| Compound | Symmetry | Theory | Remark | Result |
|---|---|---|---|---|
| 1T-ZrSe₂ | - | r2SCAN+rVV10 | - | cell volume V (3 atoms) 76.86 Å³ |
| K₂Na₂OCl₂ | No. 139 | PBEsol | - | cell volume V (14 atoms) 361.8 Å³ |
| zinc chromium oxide Zn₂Cr₃O₈ | No. 2 | r2SCAN+U | - | cell volume V (Z = 1) 137.4 Å³ |
| lithium cerium sulfide Li₂CeS₃ | No. 15 | r²SCAN | - | cell volume V 486.0 Å³; number of formula units Z 4 |
| ruthenium iridium silicide RuIrSi₄ | No. 166 | PBE | - | cell volume V (hexagonal axes, 18 atoms) 275.8 Å³ |
| HoMnO3 | P63cm | AM05 | - | cell volume V (30 atoms) 359.7 Å³ |
| Fr₃CsBr₄Cl₄ | No. 38 | PET-MAD-S 1.6 (machine-learned potential) | - | cell volume V (Z = 2) 980.5 Å³ |
| Pt₂Co₄NiIr₃Al₁₀ | No. 8 | PBEsol | - | cell volume V (Z = 2) 505.7 Å³ |
| LuIrO4 | C2/m | r²SCAN | - | cell volume V (24 atoms) 319.2 Å³; volume per atom 13.30 Å³ |
| GeV₂S₅ | No. 2 | r2SCAN+rVV10 | - | cell volume V 623.7 Å³; number of formula units Z 4 |
| L12 Fe₃Pt | No. 221 | MACE-MPA-0 (machine-learned potential) | - | cell volume V 52.34 Å³; number of atoms in the cell 4 |
| HgTlBiSnBr₄ | No. 8 | PBEsol | doubtful: it relaxed to a cell whose proportions differ from the given one's by over 8% | cell volume V (Z = 2) 561.8 Å³; volume per atom 35.11 Å³ |
| potassium lutetium selenide KLuSe₂ | No. 164 | PET-MAD-S 1.6 (machine-learned potential) | - | cell volume V (4 atoms) 112.6 Å³ |
| Ga₃NP₂ | No. 156 | PET-OMAD-S (machine-learned potential) | - | cell volume V 102.2 Å³; number of formula units Z 1 |
| cesium copper selenide Cs₃Cu₈Se₆ | No. 12 | PET-OMat-S (machine-learned potential) | - | cell volume V 778.0 Å³; number of formula units Z 2 |
| GeSi3 | R-3m | MACE-MPA-0 (machine-learned potential) | - | cell volume V (hexagonal axes) 505.7 Å³; number of atoms in the cell 24; volume per atom 21.07 Å³ |
| Mg-Pd-Zn compound MgPd₆Zn₅ | No. 65 | r²SCAN | - | cell volume V (Z = 2) 339.8 Å³; volume per atom 14.16 Å³ |
| barium strontium fluoride BaSr₃F₈ | No. 221 | PBEsol | - | cell volume V 201.3 Å³; number of atoms in the cell 12 |
| Cs-Pd-Bi compound Cs₂PdBi₂ | No. 63 | r2SCAN+rVV10 | - | cell volume V (20 atoms) 797.2 Å³ |
| MnP-type IrSi | - | r2SCAN+rVV10 | - | cell volume V (Z = 4) 112.2 Å³ |
| CaTiSeO₆ | No. 149 | PBEsol | - | cell volume V (9 atoms) 107.6 Å³ |
| Pd-Co-Ag compound Pd₃CoAg₂ | No. 123 | r²SCAN | - | cell volume V (Z = 1) 90.88 Å³ |
| rhombohedral Al₄C₃ | - | SevenNet-0 (machine-learned potential) | - | cell volume V (hexagonal axes) 245.2 Å³; number of formula units Z 3 |
| KLiTa2O6 | R3m | PBE | - | cell volume V (hexagonal axes) 506.7 Å³; number of atoms in the cell 30; volume per atom 16.89 Å³ |